Computed values

Compound  Space group  Case  Theory  Theoretical width of the largest electronic gap close to EF [eV]  Theoretical highest occupied to lowest unoccupied eigenvalue gap [eV]
Hf₄CoIr₃Sb₄  P-43m  Bi_Sb defect, 1 in 8  HSE06  1.576  1.576
WS₂  -  V_W⁰ defect in a sheet, 36-atom cell  HSEsol  0.969  0.756